orthorhombic VMg3N3 (space group Cmcm, No. 63) | PBEsol | unit cell volume 330.7 Å³ | number of atoms in the cell 28
orthorhombic MnKO2 (space group Pmc21, No. 26) | r2SCAN+U | cell volume V 221.4 Å³ | number of formula units Z 4
hexagonal La3Ca4As3 (space group P63mc, No. 186) | PBE | volume of the unit cell 623.2 Å³ | number of atoms in the cell 20
tetragonal CuNiMn (space group I4mm, No. 107) | HSE06 | unit cell volume 77.37 Å³ | number of formula units Z 2